Computed values

When rutile-type ruthenia is calculated with DFT (PBEsol), the cell volume V (Z = 2) is 61.72 Å³.
We ran DFT (LDA) on InSnCrF6 (P3) and found that its unit cell volume (9 atoms) is 130.3 Å³ and its volume per atom is 14.48 Å³.
We ran DFT (r2SCAN) on Zr3Co4Ge4 (Immm) and found that its unit-cell volume (Z = 2) is 324.8 Å³ and its volume per atom is 14.77 Å³.
We ran DFT (PBEsol) on Na3InI2Cl4 (P-1) and found that its unit cell volume (10 atoms) is 290.7 Å³.
When HfWN2 (P-6m2) is calculated with DFT (PBE), the cell volume (Z = 1) is 50.88 Å³.
When Sb2Se3 (P21/c) is calculated with r2SCAN+D3(BJ), the unit-cell volume (Z = 4) is 570.2 Å³.
When Cs2Sn2Br3Cl2I (Amm2) is calculated with DFT (PBEsol), the unit cell volume is 760.2 Å³, the number of formula units Z is 2 and the volume per atom is 38.01 Å³.
We ran DFT (PBEsol) on CuNiAgIn2 (Cm) and found that its volume of the unit cell is 170.9 Å³ and its number of formula units Z is 2.
When Co5In2Ni (R3m) is calculated with DFT (r2SCAN), the unit cell volume (hexagonal axes) is 327.1 Å³ and the number of atoms in the cell is 24.
When Se (elemental selenium) (Pm-3m) is calculated with hybrid DFT (HSE06), the unit cell volume (1 atom) is 21.78 Å³.
We ran GFN1-xTB (tight binding) on ordered Sn0.125Si0.875 (Pmm2) and found that its unit cell volume is 183.6 Å³ and its number of atoms in the cell is 8.
We ran DFT (r2SCAN) on Ti2Mn2AuAl (C2/m) and found that its unit cell volume is 191.8 Å³, its number of atoms in the cell is 12 and its volume per atom is 15.98 Å³.
When Zr4AgIn3 (P4/mmm) is calculated with SevenNet-0 (machine-learned potential), the unit cell volume (Z = 1) is 175.4 Å³ and the volume per atom is 21.93 Å³.
We ran r2SCAN+rVV10 on Tl4Cu2Fe4O9 (P-1) and found that its unit cell volume (19 atoms) is 305.5 Å³.
When Ti2RhAl2 (R3m) is calculated with SevenNet-0 (machine-learned potential), the unit cell volume (hexagonal axes) is 241.2 Å³ and the number of formula units Z is 3.
When ScPd5As (P4/mmm) is calculated with DFT (PBEsol), the conventional cell volume is 109.6 Å³ and the number of atoms in the cell is 7.
We ran rVV10 on Ba2MnO2Cl2 (I4/mmm) (remark: not the ground state) and found that its unit-cell volume is 291.2 Å³ and its number of formula units Z is 2.
We ran MACE-MPA-0 (machine-learned potential) on Cr2Co5Ir (I4/mmm) and found that its volume of the unit cell is 185.4 Å³, its number of atoms in the cell is 16 and its volume per atom is 11.59 Å³.
We ran DFT (PBE) on CdHgMg3Se5 (Imm2) and found that its cell volume is 563.7 Å³, its number of formula units Z is 2 and its volume per atom is 28.18 Å³.
We ran r2SCAN+rVV10 on Nd3N2SeBr (Pnma) and found that its unit cell volume is 681.5 Å³ and its number of atoms in the cell is 28.
We ran r2SCAN+rVV10 on Sn3Se2S (Pnma) and found that its volume of the conventional unit cell is 632.6 Å³ and its number of formula units Z is 4.
We ran DFT (r2SCAN) on Mn3B2 (P4/mbm) and found that its unit cell volume (Z = 2) is 88.50 Å³.
We ran DFT (PBEsol) on ordered TiTa1.5Nb0.5Mn3 (I4mm) and found that its conventional cell volume (24 atoms) is 323.6 Å³.
We ran DFT (PBE) on NaLi2TlTe3 (P4/mmm) and found that its cell volume V (Z = 1) is 229.8 Å³.
When Hf2RuNi (P4/mmm) is calculated with PET-OMat-S (machine-learned potential), the unit cell volume is 66.23 Å³, the number of atoms in the cell is 4 and the volume per atom is 16.56 Å³.
We ran DFT (PBEsol) on Sn3GeSi2 (C2221) (remark: doubtful: it relaxed to a cell whose proportions differ from the given one's by over 8%) and found that its unit cell volume is 658.4 Å³, its number of atoms in the cell is 24 and its volume per atom is 27.43 Å³.
We ran r2SCAN+rVV10 on La4ThSe4S4 (I-4) and found that its cell volume is 687.4 Å³, its number of atoms in the cell is 26 and its volume per atom is 26.44 Å³.
When corundum-type diindium trioxide (R-3c) is calculated with SevenNet-l3i5 (machine-learned potential), the cell volume (hexagonal axes, Z = 6) is 398.2 Å³.
We ran r2SCAN+rVV10 on PbTa2O6 (lead metatantalate) (Amm2) and found that its unit cell volume (Z = 2) is 248.4 Å³.
We ran DFT (r2SCAN) on Ta5B2C4 (P63/mmc) and found that its unit cell volume is 232.3 Å³ and its number of atoms in the cell is 22.
When V15Ta (Cmmm) is calculated with PET-OMat-S (machine-learned potential), the volume of the unit cell is 441.0 Å³ and the number of formula units Z is 2.
When Hg2ZnSeTe2 (I-4m2) is calculated with DFT (PBEsol), the cell volume V is 365.4 Å³ and the number of formula units Z is 2.